According to GGA-PBEsol, the ordered Cd0.5Zn0.5S(100) surface (P-4m2, #115) (5.9 Å thick film) has a surface formation energy of 0.50 J m-2. At the Stillinger-Weber (force field) level, CdHgZn2S4 (P1) shows a S-wave velocity of the polycrystalline material of 2.346 km s⁻¹ and an elastic-constant Debye temperature T_D of 278.3 K. At the HSE level, Si on O's site in amorphous HfO2 (mean over sites) (remark: this method missed its lab check; a learned potential made the glass) shows a vertical transition level (+1 → +2) relative to the valence band maximum of 2.22 eV, a vertical transition level (+1 → +2), depth below the conduction band minimum of 3.44 eV, a vertical transition level (+1 → 0) relative to the valence band maximum of 4.52 eV, a vertical transition level (+1 → 0), depth below the conduction band minimum of 1.13 eV, a vertical transition level (0 → +1) relative to the valence band maximum of 2.75 eV and a vertical transition level (0 → +1), depth below the conduction band minimum of 2.90 eV. According to r2SCAN+rVV10, monoclinic Nb2Se3(10-1) on an orthorhombic perovskite SrNbO3(100) substrate has a W_sep of 1.20 J m-2, a smallest cross-interface atomic separation of 2.63 Å and a contact potential difference Φ(Nb2Se3) − Φ(SrNbO3) of 2.53 eV. According to r2SCAN+rVV10, F-43m CdTe(110) on P63mc CdS(11-20) has a W_sep of 0.26 J m-2, a smallest cross-interface atomic separation of 2.58 Å and an interface dipole of -0.09 eV. According to r²SCAN, CdPt2Sr2 (Immm, #71) has a CIELAB lightness of 71, a CIELAB red-green coordinate a* of -3, a CIE b* of 1 and a colour coordinate C* (CIELAB) of 3. At the r²SCAN level, Pd5Se4 (P21/c, #14) (remark: metallic, and in good metals electrons carry most of the heat) shows an electronic contribution to the thermal conductivity (WF law, PBEsol, 300 K) of 19 W/(m K), a ratio of bulk to shear moduli (K/G) of 3.71, a longitudinal speed of sound of 4.24 km s⁻¹, a shear-wave speed c_s of 1.89 km s⁻¹, a Debye sound velocity v_D of 2.13 km s⁻¹, a θ_Debye of 239 K and a glass limit of κ_lat of 0.63 W/(m K). At the r²SCAN level, Nb2VSn (Ama2) shows a compression modulus of 154 GPa. According to r2SCAN+rVV10 shifted to the HSE06 gap, Ba3Al2Se6 (C2/c) has a direct absorption edge (α = 1 μm⁻¹) of 3.77 eV, a computed blueshift of the absorption onset from the bandgap of 0.29 eV, a direct absorption edge (α = 10 μm⁻¹) of 4.09 eV, a direct optical absorption coefficient α at λ = 589 nm of 0.00 per μm and a limiting efficiency of a 0.5-micrometre-thick solar cell based on the direct absorption spectrum of 0.5 %. According to r²SCAN, AlMg2Sc (Cmcm, #63) has a hyperbolic window width of 0.00 eV and a mean imaginary dielectric constant ε₂ due to interband transitions at wavelengths of 800 to 2500 nm of 35. According to HSE, C_O–Fe_Ga in β-gallium oxide (remark: the host may rearrange around C_O–Fe_Ga(+5); C_O–Fe_Ga(+5) may not be converged) has a metastable E(5+/4+) - E_VBM of 2.66 eV and a metastable E_CBM - E(5+/4+) of 1.53 eV. At the r²SCAN level, LaCu4Au8 (I4/mmm) shows a C11 of 205 GPa, a C12 of 99.8 GPa, a C13 of 103 GPa, a C33 of 175 GPa, a C44 of 19.9 GPa and a C66 of 29.3 GPa. According to PET-OMat-S+D3(BJ) (machine-learned potential), ordered Cs0.5Rb0.5Te (Pmc21, #26) (+2% biaxial strain in (001), no Poisson relaxation) has an elastic strain energy of 3.253 meV/atom and a direction-averaged in-plane stress σ_ip (positive for tension) of 0.577 GPa. According to DFT-LDA, SiC (silicon carbide) (R3m, #160) has an electron effective mass of 0.34 m₀. In the lab, SiC (alpha, wurtzite, P63mc) shows an electron mass of 0.6 m_e (300 K). At the r²SCAN level, CrGe2 (P6222, #180) (NM calculation) shows a compression modulus of 160 GPa. At the r2SCAN+rVV10 level, Hf2SnO6 (P21/c) shows a computed E_gap of 3.28 eV.